First-principles data

Task: estimate the r²SCAN + spin-orbit coupling result for p-type carriers in tetragonal LiYB4H16 in P-42m, tetragonal.
Answer: S at carrier concentration 1e+18 cm⁻³ and T = 900 K 797 μV/K, S at carrier concentration 1e+19 cm⁻³ and T = 900 K 599 μV/K, S at carrier concentration 1e+20 cm⁻³ and T = 900 K 401 μV/K and S at carrier concentration 1e+21 cm⁻³ and T = 900 K 206 μV/K

Task: estimate the HSE06 + spin-orbit coupling result for p-type carriers in tetragonal SnGa2MgAs4 in I-42m, tetragonal.
Answer: S at carrier concentration 1e+18 cm⁻³ and T = 900 K 639 μV/K, S at carrier concentration 1e+19 cm⁻³ and T = 900 K 444 μV/K, S at carrier concentration 1e+20 cm⁻³ and T = 900 K 256 μV/K and S at carrier concentration 1e+21 cm⁻³ and T = 900 K 114 μV/K

Task: estimate the r²SCAN + spin-orbit coupling result for electrons in Sr2Si5N8 in Pmn21.
Answer: S at carrier concentration 1e+18 cm⁻³ and T = 900 K -748 μV/K, S at carrier concentration 1e+19 cm⁻³ and T = 900 K -550 μV/K, S at carrier concentration 1e+20 cm⁻³ and T = 900 K -352 μV/K and S at carrier concentration 1e+21 cm⁻³ and T = 900 K -161 μV/K

Task: estimate the r²SCAN + spin-orbit coupling result for p-type carriers in scheelite-type MoCaO4 in I4_1/a, tetragonal.
Answer: S at carrier concentration 1e+18 cm⁻³ and T = 900 K 850 μV/K, S at carrier concentration 1e+19 cm⁻³ and T = 900 K 652 μV/K, S at carrier concentration 1e+20 cm⁻³ and T = 900 K 453 μV/K and S at carrier concentration 1e+21 cm⁻³ and T = 900 K 256 μV/K